Simulation summary

We ran r2SCAN+rVV10 on MgCd3Te4 (Amm2) and found that its unit cell volume is 548.5 Å³ and its number of atoms in the cell is 16.
When Hf5TiFe6 (Immm) is calculated with r²SCAN, the unit cell volume is 358.8 Å³ and the number of formula units Z is 2.
When ReMoSe4 (P-6m2) is calculated with PBE+D3(BJ), the unit cell volume is 116.5 Å³ and the number of atoms in the cell is 6.
We ran PBEsol on GeSe2 (P-3m1) and found that its cell volume is 67.66 Å³, its number of formula units Z is 1 and its volume per atom is 22.55 Å³.
We ran r²SCAN on Cs2PbSnBr6 (Fm-3m) and found that its volume of the conventional unit cell is 1628 Å³, its number of formula units Z is 4 and its volume per atom is 40.70 Å³.
We ran r²SCAN on Ru2MnIn (Fm-3m) and found that its unit-cell volume (16 atoms) is 238.4 Å³ and its volume per atom is 14.90 Å³.
When Ga3AlN4 (Cm) is calculated with r²SCAN, the unit cell volume is 178.6 Å³ and the number of formula units Z is 2.
When CdSnS2 (R-3m) is calculated with r2SCAN+rVV10, the unit cell volume (hexagonal axes, 12 atoms) is 265.9 Å³.
We ran PBE on Cu3Au-type MnPt3 and found that its conventional cell volume is 60.57 Å³ and its number of formula units Z is 1.
We ran HSE06 on AgInSeTe (Cc) and found that its unit cell volume is 498.2 Å³ and its number of atoms in the cell is 16.
We ran r²SCAN on MgHfS3 (Fddd) and found that its unit cell volume is 1667 Å³ and its number of formula units Z is 16.
We ran r2SCAN+rVV10 on Rb2VSe2S (C2/m) and found that its volume of the conventional unit cell (24 atoms) is 762.0 Å³ and its volume per atom is 31.75 Å³.